HSE06 gives CaZnOTe in P63mc a unit cell volume of 173.0 Å³ and a number of formula units Z of 2.

r²SCAN+U+rVV10 predicts that trigonal Bi2Fe2O5 in P-3, no. 147 has a unit cell volume (Z = 6) of 733.9 Å³.

r2SCAN gives NbV2P in Cmcm a unit cell volume of 223.8 Å³ and a number of formula units Z of 4.

r²SCAN+rVV10 gives monoclinic Bi2Hg3S2Cl8 in C2/m, no. 12 a unit cell volume of 795.0 Å³, a number of formula units Z of 2 and a volume per atom of 26.50 Å³.

r2SCAN predicts that tetragonal LaRu2Si2 in I4/mmm, no. 139 has a unit cell volume (Z = 2) of 178.8 Å³.

HSE06 predicts that monoclinic Cd3SeTe2 in Cc, no. 9 has a unit cell volume (Z = 4) of 794.3 Å³.

r2SCAN gives hexagonal TiVAl4B12 in P6mm, no. 183 a unit cell volume of 149.9 Å³ and a number of formula units Z of 1.

r2SCAN predicts that orthorhombic HfNiSi in Pnma, no. 62 has a unit cell volume (12 atoms) of 173.0 Å³ and a volume per atom of 14.42 Å³.

r²SCAN+rVV10 gives monoclinic AsTe2 in P21/c, no. 14 a unit cell volume (24 atoms) of 750.5 Å³.

PBE predicts that orthorhombic NaMg2MnTe4 in Pmn21, no. 31 has a unit cell volume (16 atoms) of 563.8 Å³.

r²SCAN+rVV10 gives C6H8ClCuN2 in C2/c a unit cell volume (144 atoms) of 1426 Å³ and a volume per atom of 9.900 Å³.

PBE gives monoclinic Ni3Fe in C2/m, no. 12 a unit cell volume of 88.45 Å³, a number of atoms in the cell of 8 and a volume per atom of 11.06 Å³.